Calculated properties

We ran r²SCAN+U, harmonic on WO2 [Pna21] and found that its first phononic bandgap edge ratio f_upper/f_lower from r2SCAN+U (1 when there is no gap) is 1.06, its r2SCAN+U ZPE is 75.6 meV per atom and its phonon entropy at 298 K calculated with r²SCAN+U is 48.6 J/(mol K). Experiment gives WO2 (P21/c) a standard entropy of 51 J/(mol K) (298 K).

When Sr23SiO24 [Pm] is calculated with r²SCAN, harmonic, the r2SCAN ratio of the top to the bottom of the first phonon gap (1 if gapless) is 1.06, the r2SCAN-calculated energy of zero-point motion is 42.6 meV per atom and the entropy of lattice vibrations at 298 K at the r2SCAN level is 1315 J/(mol K).

When Ta3Al2Si4 [C2] is calculated with r2SCAN, the energy above hull (E_hull) is 42 meV per atom, the cohesive energy Ec is 5.93 eV atom⁻¹, the N(EF) is 0.16 per eV per atom, the band value of the electronic specific heat coefficient is 3.42 mJ/(mol K²), the calculated density is 8.70 g/cm^3 and the formation energy per atom including spin-orbit coupling is -0.409 eV atom⁻¹.

We ran r2SCAN on Sr4Zr4O11 [P1] and found that its vibrational contribution to the entropy at 50 K is 36 J/(mol K), its vibrational contribution to the entropy at 100 K is 131 J/(mol K), its vibrational contribution to the entropy at 200 K is 317 J/(mol K), its vibrational contribution to the entropy at 298 K is 464 J/(mol K), its vibrational contribution to the entropy at 600 K is 764 J/(mol K) and its vibrational contribution to the entropy at 1000 K is 998 J/(mol K).

When MnSnS3 [Pnma] is calculated with r²SCAN+rVV10, the energy above hull (E_hull) is 93 meV per atom, the cohesive energy Ec is 3.89 eV atom⁻¹, the N(EF) is 0.19 per eV per atom, the band value of the electronic specific heat coefficient is 2.25 mJ/(mol K²), the calculated density is 4.45 g/cm^3 and the formation energy per atom including spin-orbit coupling is -0.657 eV atom⁻¹.

We ran ab initio molecular dynamics (r²SCAN, at a learned potential's melting point) on LaCuSi [P63/mmc] and found that its AIMD enthalpy change on melting is 93.6 kJ/mol, its ΔV_fus/V_solid is 3.8 %, its volume of the solid at the calculated melting point from ab initio molecular dynamics is 22.88 A^3/atom, its AIMD liquid density at the calculated melting point is 5.37 g/cm^3, its mean atomic D_liq at the calculated Tm (ab initio MD) is 1.7 10⁻⁵ cm²/s and its electronic DOS at EF of the melt from ab initio molecular dynamics at the calculated melting temperature is 0.57 per eV and atom.

When SrRh3As2 [C2/m] is calculated with r2SCAN, the energy above hull (E_hull) is 3 meV per atom, the cohesive energy Ec is 4.75 eV atom⁻¹, the N(EF) is 0.43 per eV per atom, the band value of the electronic specific heat coefficient is 6.00 mJ/(mol K²) and the calculated density is 8.62 g/cm^3.

We ran r2SCAN on NiPd7Pt4 [P-3m1] and found that its energy above hull (E_hull) is 30 meV per atom, its cohesive energy Ec is 4.70 eV atom⁻¹, its N(EF) is 1.34 per eV per atom, its band value of the electronic specific heat coefficient is 37.9 mJ/(mol K²), its calculated density is 14.84 g/cm^3 and its formation energy per atom including spin-orbit coupling is -0.026 eV atom⁻¹.

When AgB2S4O16 [P-1] is calculated with r2SCAN, the constant-volume heat capacity at 50 K is 71 J/(mol K), the constant-volume heat capacity at 100 K is 140 J/(mol K), the constant-volume heat capacity at 200 K is 251 J/(mol K), the constant-volume heat capacity at 298 K is 334 J/(mol K), the constant-volume heat capacity at 600 K is 472 J/(mol K) and the constant-volume heat capacity at 1000 K is 531 J/(mol K).

We ran r²SCAN+U on MgVO2 [R-3m] and found that its vibrational contribution to the entropy at 50 K is 0.8 J/(mol K), its vibrational contribution to the entropy at 100 K is 7.6 J/(mol K), its vibrational contribution to the entropy at 200 K is 33.6 J/(mol K), its vibrational contribution to the entropy at 298 K is 60.4 J/(mol K), its vibrational contribution to the entropy at 600 K is 120.4 J/(mol K) and its vibrational contribution to the entropy at 1000 K is 168.8 J/(mol K).

We ran r2SCAN on KNaO [P4/nmm] and found that its vibrational contribution to the entropy at 50 K is 8.4 J/(mol K), its vibrational contribution to the entropy at 100 K is 27.6 J/(mol K), its vibrational contribution to the entropy at 200 K is 63.3 J/(mol K), its vibrational contribution to the entropy at 298 K is 89.4 J/(mol K), its vibrational contribution to the entropy at 600 K is 138.9 J/(mol K) and its vibrational contribution to the entropy at 1000 K is 176.7 J/(mol K).

We ran r2SCAN on C15 TaV2 [Fd-3m] and found that its energy above hull (E_hull) is 15 meV per atom, its cohesive energy Ec is 5.89 eV atom⁻¹, its N(EF) is 1.72 per eV per atom, its band value of the electronic specific heat coefficient is 12.12 mJ/(mol K²), its calculated density is 10.5 g/cm^3 and its formation energy per atom including spin-orbit coupling is -0.129 eV atom⁻¹.